Simulation summary

Calculations on a H interstitial defect in GeSi2O6 [C2/c, No. 15] with r2SCAN with HSE06 band edges yield a zero-phonon line energy E_ZPL for capture of a hole by the defect with charge -1 of 4.35 eV, a lattice relaxation energy for hole capture by the -1 charge state of 2.53 eV, a PL peak position for radiative hole capture by the -1 charge state of 1.81 eV and an emission linewidth at 300 K for hole capture by the -1 charge state of 0.99 eV. With r2SCAN, we obtain for VWCu2 [Cmmm, No. 65] (at the lattice parameters of VWIr2) an electron-phonon coupling parameter of 0.771 and a mean free path of electrons at 300 K of 2.842 nm. With r2SCAN, we obtain for B6C [R-3m] (at 300 K) a lattice contribution to the thermal conductivity of 130 W m⁻¹ K⁻¹, a lattice thermal conductivity without isotope scattering of 150 W m⁻¹ K⁻¹, a polycrystalline lattice thermal conductivity (100 nm grain size) of 41 W m⁻¹ K⁻¹, a phonon thermal diffusivity D_ph of 57 mm²/s, an isochoric volumetric heat capacity of 2.32 MJ/(m³ K) and a mode-heat-capacity-weighted average anharmonic linewidth as a percentage of frequency of 0.17. Calculations on MnGa2TeSe3 [P1, No. 1] (calculated at 600 K) with r2SCAN+rVV10 yield a median free path ℓ of the phonons that carry heat of 40 nm, a median speed of heat-carrying phonons of 2.0 km/s and a median phonon scattering time for heat-carrying modes of 18 ps. With r2SCAN, we obtain for CaYCu4 [Imm2, No. 44] an optical absorption per unit volume of a small spherical particle in water between 400 and 700 nm of 23 μm²/μm³ and an optical absorption per unit volume of a small spherical particle in water between 700 and 1350 nm of 4.7 μm²/μm³. Calculations on LaMgZnGa2 [I-4m2, No. 119] with r2SCAN yield an absolute value of the nuclear quadrupole coupling constant of magnesium of 5.60 MHz, a highest zero-field quadrupole resonance frequency of the Mg nuclei of 1.68 MHz, an electric field gradient V_zz at Zn of -2.04 ×10²¹ V/m², a η of the EFG at Zn of 0.00, an absolute value of the nuclear quadrupole coupling constant of zinc of 6.03 MHz and a highest zero-field quadrupole resonance frequency of the Zn nuclei of 1.81 MHz. Calculations on Ni2AuZn8 [C2/m] with r2SCAN yield a single-crystal elastic constant C44 of 62.8 GPa, a single-crystal elastic constant C55 of 30.5 GPa, a single-crystal elastic constant C66 of 64.8 GPa, a single-crystal elastic constant C15 of -16.8 GPa, a single-crystal elastic constant C25 of 17.0 GPa and a single-crystal elastic constant C35 of 8.3 GPa. With r2SCAN, we obtain for Rh3PdSb2 [Pmc21, No. 26] a Re ε_r at 633 nm wavelength of -0.63 and an absorptive part ε_2 of the complex permittivity for 633 nm light of 21. With r2SCAN with HSE06 band edges, we obtain for largely disordered CrSr/ZrO2, interfacial oxygen 4.5 nm⁻² (remark: a learned potential made the glass; doubtful) a p-type barrier height of 4.442 eV. Calculations on Nb on Zr's site next to Sr on Zr's site in monoclinic ZrO2 [P21/c] with PBE0 yield a binding energy (energy released on pairing) for (Nb_Zr–Sr_Zr)⁻ formed from Nb_Zr⁺ + Sr_Zr²⁻ of 0.58 eV, a binding energy (energy released on pairing) for (Nb_Zr–Sr_Zr)²⁻ formed from Nb_Zr⁰ + Sr_Zr²⁻ of 0.16 eV and a binding energy (energy released on pairing) for (Nb_Zr–Sr_Zr)³⁻ formed from Nb_Zr⁻ + Sr_Zr²⁻ of -0.26 eV. Calculations on ordered Hf0.2Ti0.8Fe [P4/mmm, No. 123] with r2SCAN yield a Hf 5d PDOS at E_F (states/eV/Hf atom) of 0.16, a Ti 3d PDOS at E_F (states/eV/Ti atom) of 0.16 and a Fe 3d PDOS at E_F (states/eV/Fe atom) of 0.12. With r2SCAN, we obtain for CaIrSn [P-62m, No. 189] an iridium 5d occupation number per atom of 8.5, an occupied Ir 5d band centre relative to E_F of -2.13 eV, a tin 5s occupation number per atom of 1.5, an occupied Sn 5s band centre relative to E_F of -7.67 eV, a tin 5p occupation number per atom of 2.9 and an occupied Sn 5p band centre relative to E_F of -3.15 eV. With r2SCAN with spin–orbit coupling, we obtain for electrons in Ca3La4O9 [R3] a Seebeck coefficient S at T = 900 K and doping concentration 1e+18 cm⁻³ of -595 μV K⁻¹, a Seebeck coefficient S at T = 900 K and doping concentration 1e+19 cm⁻³ of -398 μV K⁻¹, a Seebeck coefficient S at T = 900 K and doping concentration 1e+20 cm⁻³ of -207 μV K⁻¹ and a Seebeck coefficient S at T = 900 K and doping concentration 1e+21 cm⁻³ of -52 μV K⁻¹. With r2SCAN with spin–orbit coupling, we obtain for conduction-band electrons in scandium vanadate (ScVO4) [Cmcm, No. 63] a Seebeck coefficient S at T = 300 K and doping concentration 1e+18 cm⁻³ of -527 μV K⁻¹, a Seebeck coefficient S at T = 300 K and doping concentration 1e+19 cm⁻³ of -331 μV K⁻¹, a Seebeck coefficient S at T = 300 K and doping concentration 1e+20 cm⁻³ of -151 μV K⁻¹ and a Seebeck coefficient S at T = 300 K and doping concentration 1e+21 cm⁻³ of -58 μV K⁻¹. With r2SCAN, we obtain for cubic SrVO3 [Pm-3m, No. 221] a magnetic moment per atom of 0.20 Bohr magnetons per atom. Calculations on C8H13ClN2O4Pd [P21/m] with r2SCAN+rVV10 yield a m_e* along b of 12 m₀.